First-principles data

DD-r2SCANH with spin-orbit coupling predicts that monoclinic InSi₂P in P2₁ has a calculated energy band gap of 1.3 eV.
r2SCAN predicts that CuScSeS in C2/m has a calculated energy band gap of 1.0 eV.
HSE06 gives Y2ScP3 in P-3m1 a calculated energy band gap of 0.0 eV.
HSE06 gives cubic AuCr₄S₈ in F4̄3m a calculated energy band gap of 0.0 eV.
PBEsol predicts that trigonal Ba₃HfTiMnO₉ in P3m1 has a calculated energy band gap of 1.3 eV.
HSE06 predicts that monoclinic InSbCl₆ in C2/m has a calculated energy band gap of 2.3 eV.
HSE06 predicts that AgIn2SnBi in P3m1 has a calculated energy band gap of 0.0 eV.
PBEsol+DMFT predicts that the (112̄0) surface plane of trigonal RbCoBiCl₆ in P312 (t_film = 6.7 Å) has a calculated energy band gap of 3.5 eV.
HSE06 gives RbPbTmBr6 in P312 (remark: 4f levels left out) a calculated energy band gap of 4.9 eV.
r2SCAN gives Hf2ZnGa3 in Cmmm a calculated energy band gap of 0.0 eV.
HSE06 gives tetragonal BaAg₄Br₆ in I4̄2m a calculated energy band gap of 3.1 eV.
r2SCAN+rVV10 predicts that CuInSnSe4 in I-4 has a calculated energy band gap of 0.6 eV. Experimentally, CuInSnSe4 (tetragonal) has a band gap of 0.71 eV.